r²SCAN+rVV10 predicts that CsKSnTe<sub>2</sub>Se [P-1, triclinic] has a mean net atomic charge of Cs from Bader analysis of 0.79 e, a mean net atomic charge of K from Bader analysis of 0.81 e, a mean net atomic charge of Sn from Bader analysis of 0.92 e, a mean net atomic charge of Te from Bader analysis of -0.75 e and a mean net atomic charge of Se from Bader analysis of -1.01 e.
r2SCAN gives Ca4AgGa [C2/c] a mean net atomic charge of Ca from Bader analysis of 1.21 e, a mean net atomic charge of Ag from Bader analysis of -2.02 e and a mean net atomic charge of Ga from Bader analysis of -2.83 e.
r2SCAN predicts that BaAg<sub>4</sub>Sn<sub>6</sub> [P-6m2, hexagonal] has a mean net atomic charge of Ba from Bader analysis of 1.28 e, a mean net atomic charge of Ag from Bader analysis of -0.38 e and a mean net atomic charge of Sn from Bader analysis of 0.04 e.
r2SCAN gives Ba<sub>2</sub>Au<sub>7</sub>Sb [P-4m2, tetragonal] a mean net atomic charge of Ba from Bader analysis of 1.42 e, a mean net atomic charge of Au from Bader analysis of -0.44 e and a mean net atomic charge of Sb from Bader analysis of 0.22 e.
r2SCAN gives Sc<sub>2</sub>Rh<sub>5</sub>CuSi<sub>2</sub> [P4/mbm, tetragonal] a mean net atomic charge of Sc from Bader analysis of 1.67 e, a mean net atomic charge of Rh from Bader analysis of -0.98 e, a mean net atomic charge of Cu from Bader analysis of 0.05 e and a mean net atomic charge of Si from Bader analysis of 0.76 e.
r2SCAN predicts that Y2Ru2Ga2C [C2/m] has a mean net atomic charge of Y from Bader analysis of 1.76 e, a mean net atomic charge of Ru from Bader analysis of -0.64 e, a mean net atomic charge of Ga from Bader analysis of -0.50 e and a mean net atomic charge of C from Bader analysis of -1.23 e.
r²SCAN+rVV10 predicts that kermesite (Sb<sub>2</sub>OS<sub>2</sub>) has a mean net atomic charge of Sb from Bader analysis of 1.52 e, a mean net atomic charge of O from Bader analysis of -1.28 e and a mean net atomic charge of S from Bader analysis of -0.87 e.
r2SCAN gives CaCu<sub>2</sub>In<sub>3</sub> [Cmcm, orthorhombic] a mean net atomic charge of Ca from Bader analysis of 1.38 e, a mean net atomic charge of Cu from Bader analysis of -0.34 e and a mean net atomic charge of In from Bader analysis of -0.23 e.
r2SCAN gives LaNiPdSb<sub>2</sub> [P4/nmm, tetragonal] a mean net atomic charge of La from Bader analysis of 1.58 e, a mean net atomic charge of Ni from Bader analysis of -0.36 e, a mean net atomic charge of Pd from Bader analysis of -0.79 e and a mean net atomic charge of Sb from Bader analysis of -0.21 e.
r2SCAN predicts that La<sub>6</sub>Ni<sub>2</sub>Al [Immm, orthorhombic] has a mean net atomic charge of La from Bader analysis of 0.76 e, a mean net atomic charge of Ni from Bader analysis of -1.53 e and a mean net atomic charge of Al from Bader analysis of -1.50 e.
r²SCAN+U gives MgNiFeO(PO4)2 [Pnma] a mean net atomic charge of Mg from Bader analysis of 1.80 e, a mean net atomic charge of Ni from Bader analysis of 1.51 e, a mean net atomic charge of Fe from Bader analysis of 2.02 e, a mean net atomic charge of P from Bader analysis of 3.88 e and a mean net atomic charge of O from Bader analysis of -1.46 e.
r2SCAN gives Sc<sub>6</sub>TiRh<sub>5</sub> [Cmmm, orthorhombic] a mean net atomic charge of Sc from Bader analysis of 1.49 e, a mean net atomic charge of Ti from Bader analysis of 0.41 e and a mean net atomic charge of Rh from Bader analysis of -1.88 e.
r2SCAN gives LaMn<sub>2</sub>P<sub>2</sub> [I4/mmm, tetragonal] a mean net atomic charge of La from Bader analysis of 1.52 e, a mean net atomic charge of Mn from Bader analysis of 0.73 e and a mean net atomic charge of P from Bader analysis of -1.49 e.
r2SCAN predicts that SrAuAl<sub>4</sub>Ge<sub>2</sub> [R-3m, rhombohedral] has a mean net atomic charge of Sr from Bader analysis of 1.38 e, a mean net atomic charge of Au from Bader analysis of -3.81 e, a mean net atomic charge of Al from Bader analysis of 1.81 e and a mean net atomic charge of Ge from Bader analysis of -2.40 e.
r²SCAN+rVV10 gives K<sub>3</sub>AsSe<sub>3</sub> [P2<sub>1</sub>3, cubic] a mean net atomic charge of K from Bader analysis of 0.80 e, a mean net atomic charge of As from Bader analysis of 0.46 e and a mean net atomic charge of Se from Bader analysis of -0.95 e.
r2SCAN gives VNi4Ga3 [P4/mmm] a mean net atomic charge of V from Bader analysis of 1.00 e, a mean net atomic charge of Ni from Bader analysis of -0.49 e and a mean net atomic charge of Ga from Bader analysis of 0.32 e.
r²SCAN+rVV10 gives Tl<sub>2</sub>HgPaBr<sub>6</sub> [P1, triclinic] a mean net atomic charge of Tl from Bader analysis of 0.68 e, a mean net atomic charge of Hg from Bader analysis of 0.04 e, a mean net atomic charge of Pa from Bader analysis of 2.31 e and a mean net atomic charge of Br from Bader analysis of -0.62 e.
r²SCAN+U predicts that VF<sub>3</sub> [C2/c, monoclinic] has a mean net atomic charge of V from Bader analysis of 2.17 e and a mean net atomic charge of F from Bader analysis of -0.72 e.
r2SCAN gives CuTaTe2 [P21/m] a mean net atomic charge of Cu from Bader analysis of 0.14 e, a mean net atomic charge of Ta from Bader analysis of 1.08 e and a mean net atomic charge of Te from Bader analysis of -0.61 e.
r²SCAN+rVV10 predicts that BiPt<sub>2</sub>Te<sub>3</sub> [P-3m1, trigonal] has a mean net atomic charge of Bi from Bader analysis of 0.57 e, a mean net atomic charge of Pt from Bader analysis of -0.56 e and a mean net atomic charge of Te from Bader analysis of 0.18 e.
r²SCAN+U gives Ca2Cr2O5 [Ima2] a mean net atomic charge of Ca from Bader analysis of 1.58 e, a mean net atomic charge of Cr from Bader analysis of 1.80 e and a mean net atomic charge of O from Bader analysis of -1.35 e.
r2SCAN predicts that Ba2RhPt3Sb4 [P-4m2] has a mean net atomic charge of Ba from Bader analysis of 1.31 e, a mean net atomic charge of Rh from Bader analysis of -0.55 e, a mean net atomic charge of Pt from Bader analysis of -1.03 e and a mean net atomic charge of Sb from Bader analysis of 0.26 e.
r²SCAN+U predicts that MgFeF4 [Cmmm] has a mean net atomic charge of Mg from Bader analysis of 1.80 e, a mean net atomic charge of Fe from Bader analysis of 1.61 e and a mean net atomic charge of F from Bader analysis of -0.85 e.
r2SCAN gives ZnInGaO<sub>4</sub> [Cmcm, orthorhombic] a mean net atomic charge of Zn from Bader analysis of 1.30 e, a mean net atomic charge of In from Bader analysis of 1.99 e, a mean net atomic charge of Ga from Bader analysis of 1.91 e and a mean net atomic charge of O from Bader analysis of -1.30 e.
r2SCAN predicts that SrAg<sub>2</sub>HfF<sub>8</sub> [Pmmm, orthorhombic] has a mean net atomic charge of Ag from Bader analysis of 0.82 e, a mean net atomic charge of Sr from Bader analysis of 1.72 e, a mean net atomic charge of Hf from Bader analysis of 2.94 e and a mean net atomic charge of F from Bader analysis of -0.79 e.
r2SCAN gives Li<sub>3</sub>SrMnN<sub>3</sub> [R-3, rhombohedral] a mean net atomic charge of Li from Bader analysis of 0.86 e, a mean net atomic charge of Sr from Bader analysis of 1.47 e, a mean net atomic charge of Mn from Bader analysis of 1.18 e and a mean net atomic charge of N from Bader analysis of -1.74 e.
r2SCAN gives Ca4Ag2AuIn [R-3m] a mean net atomic charge of Ca from Bader analysis of 1.35 e, a mean net atomic charge of Ag from Bader analysis of -1.18 e, a mean net atomic charge of Au from Bader analysis of -1.62 e and a mean net atomic charge of In from Bader analysis of -1.40 e.
r2SCAN predicts that Pd<sub>5</sub>ZnAs [P4/mmm, tetragonal] has a mean net atomic charge of Pd from Bader analysis of -0.16 e, a mean net atomic charge of Zn from Bader analysis of 0.58 e and a mean net atomic charge of As from Bader analysis of 0.21 e.
r²SCAN+rVV10 gives SrTeS3 [Pna2_1, No. 33] a mean net atomic charge of Sr from Bader analysis of 1.58 e, a mean net atomic charge of Te from Bader analysis of 1.25 e and a mean net atomic charge of S from Bader analysis of -0.94 e.
r²SCAN+rVV10 gives CsTl<sub>2</sub>MgCl<sub>5</sub> [Immm, orthorhombic] a mean net atomic charge of Cs from Bader analysis of 0.88 e, a mean net atomic charge of Tl from Bader analysis of 0.75 e, a mean net atomic charge of Mg from Bader analysis of 1.74 e and a mean net atomic charge of Cl from Bader analysis of -0.82 e.
r²SCAN+rVV10 gives SiCl<sub>4</sub> [P2<sub>1</sub>/c, monoclinic] a mean net atomic charge of Si from Bader analysis of 3.01 e and a mean net atomic charge of Cl from Bader analysis of -0.75 e.
r²SCAN+U predicts that AgFe(SeO4)2 [C2/m] has a mean net atomic charge of Ag from Bader analysis of 0.80 e, a mean net atomic charge of Fe from Bader analysis of 2.04 e, a mean net atomic charge of Se from Bader analysis of 2.98 e and a mean net atomic charge of O from Bader analysis of -1.10 e.